Simulation summary

VASP (PBEsol with hybrid band edges) predicts that CuI with 10^18.5 sulfur dopant atoms per cubic centimetre, synthesized at 350 °C with the anion share set to 1 has a log₁₀ of the free-hole density n_h in cm⁻³ of 19.47, an acceptor level above the valence band maximum of 0.327 eV, a decimal logarithm of the compensation charge density in cm⁻³ of 18.39, a log₁₀ of the solubility C_sol in cm⁻³ of 19.16 and a thermodynamic supersaturation of -0.0434 eV.

G0W0 from HSE06 gives iron(III) fluoride [Pm-3m, #221] a smallest same-spin direct gap from G0W0 on top of HSE06 of 8.33 eV, a splitting between majority- and minority-spin conduction band edges in HSE06-based G0W0 of 0.00 eV, a HSE06+G0W0 band gap of 8.33 eV and a VBM exchange splitting ΔE_ex (G₀W₀/HSE06) of 0.00 eV.

MACE-MPA-0 (machine-learned potential) gives AlBP2 [P3m1] a volume per atom of 15.9 Å³ per atom.

DFT-r2SCAN gives Sc2MgAlC4 [Immm] a D_calc of 3.43 g/cm³, an E_coh of 5.69 eV per atom and a density of states at the Fermi energy of 0.22 per eV per atom.

VASP (PBE, full mesh) gives the Te impurity in 7-µm-thick silicon with a doping concentration of 6 × 10¹⁴ cm⁻³ a first level above the VBM of 0.518 eV and an E_CBM − E(last level) of 0.352 eV.

PBE+D3(BJ) predicts that WMoSe4 [P-6m2] (+1.5% biaxial strain in the (0001) plane, other dimensions held) (remark: doubtful) has a total (electronic + ionic) dielectric constant of 14.0.

r2SCAN+rVV10 predicts that tetragonal antiperovskite lithium hydroxide chloride has a volume per atom of 11.2 Å³ per atom.

r2SCAN+U gives PbMnF₆ [Fm-3m, #225] a highest magnetic moment on any atom of 4.04 μ_B, a net magnetization of 0.00 T and an energy advantage of parallel spin alignment over the best alternative arrangement of -76 meV per magnetic atom.

DFT-r2SCAN predicts that TiVH [P4/nmm, #129] has a highest magnetic moment on any atom of 0.98 μ_B, a net magnetization of 0.00 T, an absolute value of the spin polarization at E_F of 0.0 % and an energy advantage of parallel spin alignment over the best alternative arrangement of -24 meV per magnetic atom.

PET-MAD-S 1.6+D3(BJ) (machine-learned potential) gives a sheet of InGaSe2 [R3m] (2 layers) an energy of cleavage of 0.30 J/m2.

DFT-r2SCAN gives Ni6SiSb [P4/mmm] a D_calc of 9.07 g/cm³, a formation energy with respect to competing phases of 32 meV atom⁻¹, an E_coh of 4.64 eV per atom and a density of states at the Fermi energy of 0.45 per eV per atom.

DFT-PBEsol predicts that Mg₃CdO₄ [Pm-3m, #221] (under an applied pressure of 3 GPa) has a total (electronic + ionic) dielectric constant of 16.8.